| Compound | Space group | Functional | Result |
|---|---|---|---|
| Ga8Pd4La | I4/mmm | r²SCAN | imaginary part of the interband dielectric function at 3 eV 13; imaginary part of the interband dielectric function at 5 eV 9.5 |
| Cu4NaS4 | P-3m1 | r²SCAN | imaginary part of the interband dielectric function at 0.5 eV 11; imaginary part of the interband dielectric function at 0.75 eV 2.0; imaginary part of the interband dielectric function at 1 eV 1.8; imaginary part of the interband dielectric function at 1.25 eV 1.1; imaginary part of the interband dielectric function at 1.5 eV 1.9; imaginary part of the interband dielectric function at 2 eV 0.56 |
| CuRh2Se4 | C2/m | r²SCAN | imaginary part of the interband dielectric function at 0.5 eV 17; imaginary part of the interband dielectric function at 0.75 eV 28; imaginary part of the interband dielectric function at 1 eV 25; imaginary part of the interband dielectric function at 1.25 eV 23; imaginary part of the interband dielectric function at 1.5 eV 20; imaginary part of the interband dielectric function at 2 eV 21 |
| BaAu4Ge3 | P4/mmm | r²SCAN | imaginary part of the interband dielectric function at 0.5 eV 47; imaginary part of the interband dielectric function at 0.75 eV 29; imaginary part of the interband dielectric function at 1 eV 25; imaginary part of the interband dielectric function at 1.25 eV 24; imaginary part of the interband dielectric function at 1.5 eV 19; imaginary part of the interband dielectric function at 2 eV 18 |